Calculated properties

r2SCAN meta-GGA run on LiAsTe2 in Cc finished: magnetic moment per formula unit = 0.00 μB
r²SCAN+rVV10 run on Ba2CdAs2 in Ibam finished: magnetic moment per formula unit = 0.00 μB
r2SCAN meta-GGA run on BaSrScGaO5 in Cc finished: magnetic moment per formula unit = 0.00 μB
r²SCAN+D3(BJ) run on HfZrVTe6 in Cm (remark: another spin order may be lower) finished: magnetic moment per formula unit = 1.72 μB
DFT (PBE) run on LaOS in I4/mmm finished: magnetic moment per formula unit = 0.00 μB
r2SCAN meta-GGA run on Ti4SiN2 in P6_3/mmc (remark: the magnetic order is undecided) finished: magnetic moment per formula unit = 0.87 μB
r2SCAN meta-GGA run on CsKZnTe2 in I4mm finished: magnetic moment per formula unit = 0.00 μB
r2SCAN meta-GGA run on MgTi2S4 in C2 finished: magnetic moment per formula unit = 0.00 μB